Ga3PdCo2 (P4/mmm); r2SCAN meta-GGA; m(Co) 0.91 μ_B; m(Pd) 0.04 μ_B
Sr3AuIn (C2/m); r2SCAN meta-GGA; optical dielectric constant (real part, 633 nm) -7.2; optical dielectric constant (imaginary part, 633 nm) 11
NiSrN (Pnma), neutral V(N) defect, Wyckoff position 4c at (0.24, 0.25, 0.31), N-rich limit; r2SCAN meta-GGA; energy of formation with atoms fixed at their unrelaxed positions 2.77 eV; change in total magnetic moment -0.4 μ_B
GeSb4STe6 (P-3m1); DFT-LDA (remark: doubtful: the gap is so narrow that the bands may be inverted); average electron effective mass 0.10 m0